Within DFT-r2SCAN, tetragonal ScPdSn₂ (I4/mmm) is found to have a ΔEf of -0.57 eV per atom.

hexagonal Tl₃W₂Cl₉ (P6₃/mmc) was studied in r²SCAN+U+rVV10, where its formation energy relative to the convex hull equals 0.0 meV atom⁻¹ and its mass per unit volume equals 5.91 g cm⁻³.

tetragonal Ag₂HgGeTe₄ (I4̄2m) was studied in r²SCAN+rVV10, where its reflectance at 450 nm equals 31 %, its reflectance at 550 nm equals 29 %, its reflectance at 633 nm equals 29 % and its reflectance at 650 nm equals 30 %.

Zr6As2S (C2/m) was studied in DFT-r2SCAN, where its volume equals 20.1 A^3/atom.

Within DFT-r2SCAN, tetragonal Lu₂HfIr₃ (P4/mmm) is found to have a 400–700 nm absorption cross section per volume of a sphere in water in the small-particle limit of 20 μm²/μm³ and a 700–1350 nm absorption cross section per volume of a sphere in water in the small-particle limit of 5.0 μm²/μm³.

AuAg2Zn (C2/m) was studied in DFT-HSE06, where its volume equals 16.8 A^3/atom.

Within DFT-r2SCAN, melt-quenched amorphous Te₀.₆₁Ge₀.₁₈Sb₀.₁₁Si₀.₁ (remark: a learned potential made the glass) is found to have a static k value of 24.765.

Within r²SCAN+rVV10, trigonal YCdInCl₆ (P3̄1c) is found to have an elastic stiffness C11 of 40.1 GPa, an elastic stiffness C12 of 24.0 GPa, an elastic stiffness C13 of 15.3 GPa, an elastic stiffness C33 of 17.0 GPa, an elastic stiffness C44 of 7.5 GPa and an elastic stiffness C15 of 4.7 GPa.